La5GeS4 (I4/m) by r2SCAN+rVV10 -> mean Bader charge on lanthanum atoms 1.59 e, mean Bader charge on germanium atoms -1.88 e, mean Bader charge on sulfur atoms -1.52 e
Tm2V2O7 (P-1) by r2SCAN+U -> formation energy per atom -3.23 eV atom⁻¹
YFe (Pnma) by DFT-r2SCAN -> Bader volume averaged over Y sites 18.3 Å³, Bader volume averaged over Fe sites 25.9 Å³
MgScAu2Si2 (P-6m2) by DFT-r2SCAN -> lowest q = 0 optical phonon frequency ν_opt (minus sign if imaginary) 76.97 cm-1
double perovskite Ba2MgUO6, electron transport by HSE06 + spin-orbit coupling (remark: The electrons are so heavy that they may hop rather than move in bands, which the calculation assumes) -> S (300 K, doping 1e+18 cm⁻³) -821 uV/K, S (300 K, doping 1e+19 cm⁻³) -623 uV/K, S (300 K, doping 1e+20 cm⁻³) -424 uV/K, S (300 K, doping 1e+21 cm⁻³) -220 uV/K
BaCuSb2 (Cmcm) by r2SCAN+rVV10 -> g(E_F) 0.28 per eV per atom
SbSiTe3 (R-3) by derived from diffusion Monte Carlo on cohesion (with LDA's fixed nodes) and from the RPA on formation and cohesion (on r2SCAN's orbitals) -> RPA underestimation of the cohesive energy 0.11 eV atom⁻¹
PbNb2O6 (C2/m), -3% biaxial strain in the (001) plane by ωB97X -> calculated direct band gap 9.222 eV
LaCuOS (P4/nmm) by DFT-r2SCAN (remark: without LO-TO splitting) -> top zone-centre optical mode 469 cm-1
Li5NpSe5 (C2/m) by r2SCAN shifted to the HSE06 gap -> calculated energy difference ΔE (absorption onset minus band gap) 0.06 eV, E_onset (direct absorption, α = 10/μm) 1.16 eV, direct absorption coefficient at 589 nm 15 per μm, limiting efficiency of a 0.5-micrometre-thick solar cell based on the direct absorption spectrum 28.7 %
KCs2F3 (I4/mmm) by DFT-PBEsol -> calculated direct band gap 3.114 eV
Cs2CuCl5 (I4mm) by DFT-HSE06 -> calculated direct band gap 1.34 eV, calculated E_g (with SOC) 1.06 eV
WSnS2Se2 (Cm), two-dimensional crystal, 2 layers by r2SCAN+rVV10 -> cleavage energy E_cl 0.36 J/m²
KNb4O5F (P4/mmm) by DFT-r2SCAN -> formation energy per atom -2.55 eV atom⁻¹
V2MoRu3 (P4/mmm), neutral Mo monovacancy, 24-atom cell by DFT-r2SCAN -> mean outward NN displacement Δr around the defect -0.059 Å, maximum atomic displacement in the host lattice 0.240 Å
Sc4Pt5In (P4/mmm) by DFT-r2SCAN -> Fermi-level DOS including spin-orbit effects 0.41 per eV per atom